At the PET-MAD-S 1.6 (machine-learned potential) level, Sc2AlN3 (C2/c) shows a volume of the conventional unit cell of 248.7 Å³ and a number of formula units Z of 4.
At the r2SCAN meta-GGA level, the niobium manganese arsenide NbMnAs (#62) shows a cell volume V (Z = 4) of 180.4 Å³.
According to r2SCAN meta-GGA, intermetallic Rb2LiBi (#63) has a unit cell volume of 664.9 Å³ and a number of atoms in the cell of 16.
According to GGA-PBEsol, hexagonal close-packed Tc has a unit cell volume (2 atoms) of 27.94 Å³.
According to GGA-PBEsol, intermetallic Ta4FeZn (#124) has a cell volume V of 190.3 Å³ and a number of formula units Z of 2.
According to r2SCAN meta-GGA, NaScAs2O7 (C2) has a conventional cell volume (Z = 2) of 287.3 Å³.
At the GGA-PBEsol level, Au2SrGeS2Se2 (#5) shows a volume of the conventional unit cell (Z = 2) of 396.9 Å³.
At the PET-OMAD-S (machine-learned potential) level, LiNa5Cl3Br3 (#1) shows a cell volume of 361.9 Å³ and a number of formula units Z of 1.
According to PET-OMAD-S+D3(BJ) (machine-learned potential), C2H8IN (C2/m) has a volume of the unit cell of 493.7 Å³ and a number of formula units Z of 4.
At the DFT-LDA level, the tungsten tin fluoride WSnF5 (#15) shows a volume of the conventional unit cell (28 atoms) of 386.4 Å³.
At the MACE-MPA-0 (machine-learned potential) level, HfGeSi2N4O2 (#1) shows a unit cell volume of 141.4 Å³ and a number of atoms in the cell of 10.
According to GGA-PBE, intermetallic AuHgSn8 (#21) has a cell volume of 546.0 Å³ and a number of formula units Z of 2.
At the r2SCAN meta-GGA level, intermetallic Ca4In2Sn5 (#10) shows a cell volume of 298.9 Å³ and a number of atoms in the cell of 11.
At the r2SCAN meta-GGA level, IrAl3Sc2Ba6O15 (#187) shows a unit-cell volume (Z = 2) of 849.4 Å³.
According to HSE06 hybrid DFT, the platinum silicide Pt2Si (#189) has a unit cell volume of 129.6 Å³ and a number of atoms in the cell of 9.
According to EAM (force field), intermetallic Mg2NiCu (#225) has a volume of the conventional unit cell (16 atoms) of 271.0 Å³.